* F5NaYb2 (Pbam, no. 55): r2SCAN cell volume (16 atoms) 205.8 Å³